| Compound | Symmetry | Functional | Result |
|---|---|---|---|
| double perovskite barium calcium tungstate | Fm-3m, cubic | PET-OMAD-S (machine-learned potential) | unit cell volume (40 atoms) 586.1 Å³ |
| Sn<sub>2</sub>Cd<sub>2</sub>SeTe<sub>3</sub> | R3m, rhombohedral | r2SCAN+rVV10 | unit cell volume (hexagonal axes) 680.2 Å³; number of formula units Z 3 |
| Tl<sub>3</sub>HoSb<sub>2</sub>S<sub>6</sub> | C2/m, monoclinic | r2SCAN+rVV10 | unit cell volume (Z = 2) 611.3 Å³; volume per atom 25.47 Å³ |
| Ni2BiSbO8 | Imm2 | CHGNet 0.3.0 (machine-learned potential) | unit cell volume (Z = 2) 281.7 Å³ |
| C<sub>8</sub>H<sub>16</sub>Ba<sub>2</sub>O<sub>14</sub> | P-1, triclinic | r2SCAN+rVV10 | unit cell volume 385.6 Å³; number of formula units Z 1 |
| Pd13Te3 | Fd-3m | DFT-r2SCAN | unit cell volume 2092 Å³; number of formula units Z 8 |
| Sc<sub>3</sub>ZnO | Cmcm, orthorhombic | DFT-PBEsol | unit cell volume 322.6 Å³; number of formula units Z 4 |
| SrMgCu<sub>2</sub> | R-3m, rhombohedral | DFT-PBEsol | unit cell volume (hexagonal axes) 266.8 Å³; number of formula units Z 3; volume per atom 22.24 Å³ |